We ran r2SCAN meta-GGA on B4 C3 Fe4 Y3 in I4/mmm and found that its energy above hull is 59 meV/atom, its cohesive energy is 6.01 eV/atom, its states at Fermi level is 0.29 per eV per atom, its unenhanced Sommerfeld coefficient is 9.7 mJ/(mol K²) and its density is 5.62 g/cm³.
When Pd1 S2 Se1 Y4 in P2/m is calculated with r2SCAN meta-GGA, the energy above hull is 46 meV/atom, the cohesive energy is 5.45 eV/atom, the states at Fermi level is 0.47 per eV per atom, the unenhanced Sommerfeld coefficient is 8.88 mJ/(mol K²) and the density is 5.55 g/cm³.
When Au2 Cr1 Pd5 in I4/mmm is calculated with r2SCAN meta-GGA, the energy above hull is 11 meV/atom, the cohesive energy is 3.98 eV/atom, the states at Fermi level is 0.86 per eV per atom, the unenhanced Sommerfeld coefficient is 16.24 mJ/(mol K²), the density is 13.08 g/cm³ and the formation energy with spin-orbit coupling is -0.133 eV/atom.
When Gd1 H3 Ir1 in Cmcm is calculated with r2SCAN meta-GGA, the energy above hull is 0.0 meV/atom, the cohesive energy is 4.31 eV/atom, the states at Fermi level is 0.08 per eV per atom, the unenhanced Sommerfeld coefficient is 0.95 mJ/(mol K²), the density is 11.26 g/cm³ and the formation energy with spin-orbit coupling is -0.677 eV/atom.
We ran r2SCAN meta-GGA on Cu1 La1 O1 Sb1 in P4/nmm and found that its energy above hull is 17 meV/atom, its cohesive energy is 5.14 eV/atom, its states at Fermi level is 0.34 per eV per atom, its unenhanced Sommerfeld coefficient is 3.20 mJ/(mol K²), its density is 6.87 g/cm³ and its formation energy with spin-orbit coupling is -1.842 eV/atom.
When Y2HfZn6 in P6/mmm is calculated with r2SCAN meta-GGA, the energy above hull is 42 meV/atom, the cohesive energy is 2.96 eV/atom, the states at Fermi level is 0.51 per eV per atom, the unenhanced Sommerfeld coefficient is 10.89 mJ/(mol K²), the density is 7.42 g/cm³ and the formation energy with spin-orbit coupling is -0.356 eV/atom.
When Co3PdSb12 in R-3 is calculated with r2SCAN meta-GGA, the energy above hull is 15 meV/atom, the cohesive energy is 3.21 eV/atom, the states at Fermi level is 0.27 per eV per atom, the unenhanced Sommerfeld coefficient is 10.2 mJ/(mol K²), the density is 7.51 g/cm³ and the formation energy with spin-orbit coupling is -0.152 eV/atom.
We ran r2SCAN meta-GGA on SrPdAl4 in Cmcm and found that its energy above hull is 67 meV/atom, its cohesive energy is 3.84 eV/atom, its states at Fermi level is 0.30 per eV per atom, its unenhanced Sommerfeld coefficient is 4.26 mJ/(mol K²) and its density is 4.22 g/cm³.
When Ag3 O6 Se1 in Cmc21 is calculated with r2SCAN meta-GGA, the energy above hull is 87 meV/atom, the cohesive energy is 3.14 eV/atom, the states at Fermi level is 0.17 per eV per atom, the unenhanced Sommerfeld coefficient is 4.1 mJ/(mol K²) and the density is 5.87 g/cm³.
When La2Pd4SnSi3 in P-4m2 is calculated with r2SCAN meta-GGA, the energy above hull is 47 meV/atom, the cohesive energy is 5.04 eV/atom, the states at Fermi level is 0.56 per eV per atom, the unenhanced Sommerfeld coefficient is 13.2 mJ/(mol K²), the density is 7.75 g/cm³ and the formation energy with spin-orbit coupling is -0.886 eV/atom.
When Al1 Pt1 Sm1 in Pnma is calculated with r2SCAN meta-GGA (remark: 4f levels left out), the energy above hull is 0.0 meV/atom, the states at Fermi level is 0.56 per eV per atom, the unenhanced Sommerfeld coefficient is 3.96 mJ/(mol K²), the density is 10.14 g/cm³ and the formation energy with spin-orbit coupling is -1.182 eV/atom.
When Mo1 Sn3 V12 in Pmmm is calculated with r2SCAN meta-GGA, the energy above hull is 44 meV/atom, the cohesive energy is 4.55 eV/atom, the states at Fermi level is 1.04 per eV per atom, the unenhanced Sommerfeld coefficient is 39.0 mJ/(mol K²), the density is 7.44 g/cm³ and the formation energy with spin-orbit coupling is -0.088 eV/atom.
We ran r2SCAN+rVV10 on BaPdZnSb2 in P4/nmm and found that its energy above hull is 14 meV/atom, its cohesive energy is 3.56 eV/atom, its states at Fermi level is 0.27 per eV per atom, its unenhanced Sommerfeld coefficient is 3.15 mJ/(mol K²), its density is 7.38 g/cm³ and its formation energy with spin-orbit coupling is -0.774 eV/atom.
We ran r2SCAN meta-GGA on LaAu11Sn in C2/m and found that its energy above hull is 49 meV/atom, its cohesive energy is 3.68 eV/atom, its states at Fermi level is 0.29 per eV per atom, its unenhanced Sommerfeld coefficient is 9.0 mJ/(mol K²), its density is 15.67 g/cm³ and its formation energy with spin-orbit coupling is -0.230 eV/atom.
When TaFe5Al4 in P4/mmm is calculated with r2SCAN meta-GGA, the energy above hull is 89 meV/atom, the cohesive energy is 4.75 eV/atom, the states at Fermi level is 0.36 per eV per atom, the unenhanced Sommerfeld coefficient is 8.4 mJ/(mol K²), the density is 7.39 g/cm³ and the formation energy with spin-orbit coupling is -0.185 eV/atom.
When Au3 Ba8 Pt2 in C2/m is calculated with r2SCAN meta-GGA, the energy above hull is 19 meV/atom, the cohesive energy is 3.61 eV/atom, the states at Fermi level is 0.72 per eV per atom, the unenhanced Sommerfeld coefficient is 22.0 mJ/(mol K²), the density is 6.05 g/cm³ and the formation energy with spin-orbit coupling is -0.663 eV/atom.
When Cr1 Pt1 Rh1 V1 in I-4m2 is calculated with r2SCAN meta-GGA, the energy above hull is 37 meV/atom, the cohesive energy is 5.24 eV/atom, the states at Fermi level is 0.77 per eV per atom, the unenhanced Sommerfeld coefficient is 7.28 mJ/(mol K²), the density is 11.96 g/cm³ and the formation energy with spin-orbit coupling is -0.421 eV/atom.
We ran r2SCAN meta-GGA on Al1 Ga6 Y1 in P4/mmm and found that its energy above hull is 129 meV/atom, its cohesive energy is 3.27 eV/atom, its states at Fermi level is 0.36 per eV per atom, its unenhanced Sommerfeld coefficient is 6.88 mJ/(mol K²) and its density is 6.04 g/cm³.
We ran r2SCAN meta-GGA on Ag2 Cu1 S4 Te1 in I-4 and found that its energy above hull is 113 meV/atom, its cohesive energy is 2.99 eV/atom, its states at Fermi level is 0.55 per eV per atom, its unenhanced Sommerfeld coefficient is 10.40 mJ/(mol K²), its density is 4.84 g/cm³ and its formation energy with spin-orbit coupling is -0.023 eV/atom.
We ran r2SCAN meta-GGA on Co2 Mg1 Zr1 in P4/mmm and found that its energy above hull is 74 meV/atom, its cohesive energy is 4.33 eV/atom, its states at Fermi level is 0.29 per eV per atom, its unenhanced Sommerfeld coefficient is 2.76 mJ/(mol K²) and its density is 6.25 g/cm³.
We ran r2SCAN meta-GGA on Ag1 Ga5 In1 in P4/mmm and found that its energy above hull is 131 meV/atom, its cohesive energy is 2.67 eV/atom, its states at Fermi level is 0.36 per eV per atom, its unenhanced Sommerfeld coefficient is 6.02 mJ/(mol K²) and its density is 6.88 g/cm³.
When Al1 Sn2 Zr6 in P-62m is calculated with r2SCAN meta-GGA, the energy above hull is 30 meV/atom, the cohesive energy is 5.41 eV/atom, the states at Fermi level is 0.71 per eV per atom, the unenhanced Sommerfeld coefficient is 15.12 mJ/(mol K²), the density is 6.65 g/cm³ and the formation energy with spin-orbit coupling is -0.498 eV/atom.
When La8Ga2Sb in C2/m is calculated with r2SCAN meta-GGA, the energy above hull is 77 meV/atom, the cohesive energy is 4.10 eV/atom, the states at Fermi level is 0.96 per eV per atom, the unenhanced Sommerfeld coefficient is 24.9 mJ/(mol K²), the density is 6.66 g/cm³ and the formation energy with spin-orbit coupling is -0.493 eV/atom.
When Ce1 Er1 N4 Pm2 in P2/m is calculated with r2SCAN meta-GGA, the energy above hull is 23 meV/atom, the states at Fermi level is 0.40 per eV per atom, the unenhanced Sommerfeld coefficient is 7.60 mJ/(mol K²) and the density is 8.64 g/cm³.